DFT results

When Ba–O in 5 nm of Ga18In18N36 is calculated with VASP (HSE06 on PBE+U geometries), the level above the valence edge is 0.6823 eV and the barrier to electron capture is 0.126 eV.